When Ti4GeC2Sb (space group P-6m2) is calculated with PET-OMAD-S (machine-learned potential), the unit-cell volume (Z = 1) is 110.0 Å³.
We ran PBEsol on hexagonal ZrHgZn (space group P6_3/mmc) and found that its conventional cell volume is 110.4 Å³ and its number of atoms in the cell is 6.
We ran r²SCAN on orthorhombic SrLaNi2N2 (space group Pmn2_1) and found that its unit cell volume is 204.8 Å³, its number of formula units Z is 2 and its volume per atom is 17.07 Å³.
We ran PBE+D3(BJ) on trigonal InGa3Se4 (space group P3m1) and found that its cell volume V is 205.5 Å³ and its number of formula units Z is 1.